rhombohedral Rb3Y3PaSe8 (rubidium yttrium protactinium selenide) (#166) was studied in r2SCAN+rVV10 shifted to the HSE06 gap, where its calculated energy difference ΔE (absorption onset minus band gap) equals 0.22 eV, its direct absorption edge (α = 10 μm⁻¹) equals 4.36 eV, its optical absorption coefficient for vertical transitions at a wavelength of 589 nm equals 0.071 per μm and its ideal PCE at 0.5 μm absorber thickness (direct transitions only) equals 9.6 %. Within r2SCAN+rVV10 shifted to the HSE06 gap, monoclinic SiSb (#12) is found to have a calculated energy difference ΔE (absorption onset minus band gap) of 0.46 eV, a direct absorption edge (α = 10 μm⁻¹) of 2.05 eV, an optical absorption coefficient for vertical transitions at a wavelength of 589 nm of 11 per μm and an ideal PCE at 0.5 μm absorber thickness (direct transitions only) of 20.1 %. orthorhombic Ba2MgNpS5 (barium magnesium neptunium sulfide) (#36) was studied in r2SCAN+rVV10 shifted to the HSE06 gap, where its calculated energy difference ΔE (absorption onset minus band gap) equals 0.07 eV, its direct absorption edge (α = 10 μm⁻¹) equals 3.36 eV, its optical absorption coefficient for vertical transitions at a wavelength of 589 nm equals 0.00 per μm and its ideal PCE at 0.5 μm absorber thickness (direct transitions only) equals 8.2 %. Within r2SCAN+U+rVV10 shifted to the HSE06 gap, trigonal TlCaVCl6 (thallium calcium vanadium chloride) (#149) is found to have a calculated energy difference ΔE (absorption onset minus band gap) of 0.26 eV, a direct absorption edge (α = 10 μm⁻¹) of 4.30 eV, an optical absorption coefficient for vertical transitions at a wavelength of 589 nm of 0.00 per μm and an ideal PCE at 0.5 μm absorber thickness (direct transitions only) of 4.8 %.